DFT results

With PET-OMat-S (machine-learned potential), we obtain for CdHgMgMnO₄ (Cm) (remark: not the ground state) a conventional cell volume of 244.3 Å³ and a number of atoms in the cell of 16.

Calculations on Ru₂TaW₃ (Cmm2) with HISS yield a cell volume (12 atoms) of 183.2 Å³.

With HSE06, we obtain for MgSe₄Sn₃ (Cmmm) a unit cell volume (16 atoms) of 410.6 Å³.

Calculations on Hf3Pd2Zn4 (C2/m) with r2SCAN yield a unit-cell volume of 294.7 Å³ and a number of formula units Z of 2.

Calculations on CsNa₂RbS₂ (P4mm) with PBEsol yield a cell volume V of 169.6 Å³ and a number of atoms in the cell of 6.

With r2SCAN, we obtain for Bi₄LaPd₁₅ (P4/mmm) a unit-cell volume (20 atoms) of 350.2 Å³.

With SevenNet-l3i5 (machine-learned potential), we obtain for MgO₂Zn (P3m1) a volume of the conventional unit cell of 49.31 Å³ and a number of formula units Z of 1.

Calculations on GaInNSb (P3m1) with PET-OMAD-S (machine-learned potential) yield a cell volume (Z = 2) of 157.4 Å³.

Calculations on InS (Pnnm) with r2SCAN yield a volume of the unit cell (Z = 4) of 199.0 Å³.

Calculations on NbO₆Sr₂Ti (P4/mmm) with SevenNet-0 (machine-learned potential) yield a cell volume V (10 atoms) of 130.2 Å³ and a volume per atom of 13.02 Å³.

Calculations on GePb₃Te₁₂ (I4/mmm) with r2SCAN yield a unit cell volume of 1046 Å³ and a number of formula units Z of 2.

With r2SCAN, we obtain for Bi₂O₇Ti₂ (P3₂) a unit cell volume (66 atoms) of 857.3 Å³ and a volume per atom of 12.99 Å³.